First-principles data

- TaVCo<sub>4</sub> (F-43m): Meep, on r2SCAN 365 nm extinction ratio as a wire-grid polarizer 35.9 dB, WGP transmission T (λ = 365 nm) 67 %
- La<sub>2</sub>CuAlO<sub>6</sub> (R-3), gap: HSE06, wavelength: 365, period: 100, width: 30, height: 150: Meep, on r2SCAN with the gap of HSE06 365 nm extinction ratio as a wire-grid polarizer 15.8 dB, WGP transmission T (λ = 365 nm) 70 %